{"formula": "monoclinic HfMg2O4", "sg": "C2/m", "xc": "OFR2", "unit cell volume [Å³]": 175.9, "number of formula units Z": 2, "volume per atom [Å³]": 12.56}
{"formula": "NbRu2Pt", "sg": "P4/mmm", "xc": "WC", "cell volume (4 atoms) [Å³]": 58.43}
{"formula": "orthorhombic Rb2S3", "sg": "Cmc2_1", "xc": "PBEsol", "unit cell volume (20 atoms) [Å³]": 584.4}
{"formula": "tetragonal WYO3N", "sg": "P4_1", "xc": "r2SCAN", "conventional cell volume (24 atoms) [Å³]": 301.7}
{"formula": "rhombohedral AlIn6P4As3", "sg": "R3m", "xc": "GFN1-xTB (tight binding)", "unit cell volume (hexagonal axes, 42 atoms) [Å³]": 1100}
{"formula": "hexagonal close-packed Li", "xc": "optB88-vdW", "conventional cell volume (2 atoms) [Å³]": 40.18}
{"formula": "monoclinic SrBa5Sb4", "sg": "C2/m", "xc": "r²SCAN+rVV10", "unit-cell volume [Å³]": 865.6, "number of formula units Z": 2, "volume per atom [Å³]": 43.28}
{"formula": "Pd3Zn", "sg": "P4/mmm", "xc": "r2SCAN", "volume of the conventional unit cell [Å³]": 57.76, "number of formula units Z": 1, "volume per atom [Å³]": 14.44}
{"formula": "rhombohedral Ga2CoFe4", "sg": "R-3m", "xc": "PBEsol", "volume of the conventional unit cell (hexagonal axes, Z = 3) [Å³]": 239.6}
{"formula": "CsHg2GaTe4", "sg": "I222", "xc": "PET-OMat-S (machine-learned potential)", "unit cell volume [Å³]": 676.4, "number of formula units Z": 2}
{"formula": "trigonal Al2Ni", "sg": "P-3m1", "xc": "PBEsol", "unit cell volume [Å³]": 40.52, "number of atoms in the cell": 3, "volume per atom [Å³]": 13.51}
{"formula": "monoclinic TlK2RbBr4", "sg": "P2/m", "xc": "PBEsol", "cell volume [Å³]": 290.8, "number of atoms in the cell": 8}
{"formula": "ScTaO4", "sg": "P-4m2", "xc": "r2SCAN", "volume of the unit cell (6 atoms) [Å³]": 63.45}
{"formula": "tetragonal Mn3BaKAs3", "sg": "P4/nmm", "xc": "r²SCAN+rVV10", "unit cell volume (16 atoms) [Å³]": 373.4}
{"formula": "cubic CdS", "sg": "F-43m", "xc": "Stillinger-Weber (force field)", "unit cell volume [Å³]": 198.7, "number of atoms in the cell": 8}
{"formula": "Cs2ClBr", "sg": "P4/mmm", "xc": "PET-OMAD-S (machine-learned potential)", "volume of the conventional unit cell [Å³]": 143.1, "number of formula units Z": 1}
{"formula": "Au", "sg": "Fm-3m", "xc": "rVV10", "unit cell volume [Å³]": 74.65, "number of atoms in the cell": 4}
{"formula": "tetragonal MgBaS2", "sg": "P4/mmm", "xc": "PBEsol", "unit cell volume (Z = 1) [Å³]": 104.0, "volume per atom [Å³]": 26.00}
{"formula": "RuGaO4", "sg": "P21/c", "xc": "MACE-MPA-0 (machine-learned potential)", "cell volume V [Å³]": 128.9, "number of atoms in the cell": 12}
{"formula": "rhombohedral SbAlP2", "sg": "R3m", "xc": "PBE+D3", "conventional cell volume (hexagonal axes) [Å³]": 306.3, "number of atoms in the cell": 12}
{"formula": "tetragonal Cu4PbBaO4", "sg": "I-4m2", "xc": "SG4", "cell volume V [Å³]": 307.0, "number of atoms in the cell": 20, "volume per atom [Å³]": 15.35}
{"formula": "tetragonal Heusler SnFeRh2", "xc": "r²SCAN+rVV10", "volume of the unit cell [Å³]": 118.2, "number of atoms in the cell": 8, "volume per atom [Å³]": 14.78}
{"formula": "trigonal AsAl3N2P2", "sg": "P3m1", "xc": "PBEsol", "volume of the unit cell [Å³]": 124.4, "number of formula units Z": 1}
{"formula": "anticotunnite Li2O", "xc": "PET-MAD-S 1.6 (machine-learned potential)", "unit cell volume [Å³]": 90.81, "number of formula units Z": 4}
{"formula": "orthorhombic Ca2Si", "sg": "Pnma", "xc": "PBEsol", "volume of the conventional unit cell (Z = 4) [Å³]": 319.7, "volume per atom [Å³]": 26.64}
{"formula": "orthorhombic HfSi3O8", "sg": "Immm", "xc": "PBEsol", "unit cell volume [Å³]": 216.9, "number of atoms in the cell": 24}
{"formula": "tetragonal Pb5S3Se2", "sg": "I4/mmm", "xc": "PBEsol", "unit-cell volume [Å³]": 536.2, "number of formula units Z": 2, "volume per atom [Å³]": 26.81}
{"formula": "tetragonal ULi3O4", "sg": "I4/mmm", "xc": "SevenNet-l3i5 (machine-learned potential)", "cell volume [Å³]": 172.0, "number of formula units Z": 2, "volume per atom [Å³]": 10.75}
{"formula": "orthorhombic MgCa2PAs", "sg": "Cmc2_1", "xc": "PET-OMat-S (machine-learned potential)", "unit cell volume (20 atoms) [Å³]": 496.0}
{"formula": "tetragonal SnZn2Ni4Fe", "sg": "P4/mmm", "xc": "MACE-MPA-0 (machine-learned potential)", "remark": "not the ground state; doubtful: it relaxed to a cell whose proportions differ from the given one's by over 8%", "volume of the conventional unit cell (8 atoms) [Å³]": 103.6}
{"formula": "cubic PbBaGe2O6", "sg": "Fm-3m", "xc": "PBEsol", "unit cell volume [Å³]": 465.4, "number of formula units Z": 4}
{"formula": "LiBeAs", "sg": "P4/nmm", "xc": "SevenNet-l3i5 (machine-learned potential)", "volume of the conventional unit cell [Å³]": 87.27, "number of atoms in the cell": 6}